{"formula": "amorphous hafnium-silicon-oxygen (16.7 at.% Hf, 16.7 at.% Si and 66.7 at.% O)", "case": "Bi_Hf defect, mean across sites", "xc": "HSE06", "remark": "this method failed its lab check; a learned potential made the glass", "E(+1/0) - E_VBM [eV]": 1.59, "E_CBM - E(+1/0) [eV]": 4.35, "E(0/-1) - E_VBM [eV]": 1.19, "E_CBM - E(0/-1) [eV]": 4.75, "E(-1/-2) - E_VBM [eV]": 5.17, "E_CBM - E(-1/-2) [eV]": 0.77}
{"formula": "cesium rubidium cerium bromide (CsRbCeBr6)", "sg": "P-31c", "xc": "r2SCAN+rVV10", "average partial charge on cesium by Bader partitioning [e]": 0.87, "average partial charge on rubidium by Bader partitioning [e]": 0.87, "average partial charge on cerium by Bader partitioning [e]": 2.06, "average partial charge on bromine by Bader partitioning [e]": -0.63}
{"formula": "P-3m1 Ag2F(10-10) on P42/mnm GeO2(100)", "xc": "r2SCAN+rVV10", "remark": "this method failed a lab check: work of separation", "ideal work of separation [J m⁻²]": 0.927}
{"formula": "zinc gallium aluminum selenide (Zn3GaAlSe6)", "sg": "R3", "xc": "r2SCAN", "bandgap pressure coefficient αP [meV/GPa]": 71.9, "calculated derivative of the band gap with respect to ln V [eV]": -3.30, "calculated slope of the minimum direct gap vs. ln(V/V0) [eV]": -3.37, "bulk modulus −V(∂P/∂V) [GPa]": 45.9}
{"formula": "tungsten molybdenum aluminum carbide (W3Mo3Al2C4)", "sg": "P-3m1", "xc": "SOGGA", "calculated E_gap [eV]": 0.00}
{"formula": "SrY4Se5", "sg": "C2/m", "xc": "r2SCAN+rVV10", "product of resistivity and electron mean free path along the least favourable axis [×10⁻¹⁶ Ω m²]": 36.8}
{"formula": "barium iron hafnium oxide (Ba2FeHfO6)", "sg": "Fm-3m", "xc": "r2SCAN+U", "total magnetic moment per atom [μB/atom]": 0.00}
{"formula": "Ba2Ca2SiGeS8", "sg": "Pm", "xc": "rev-vdW-DF2", "volume per atom [Å3/atom]": 24.9}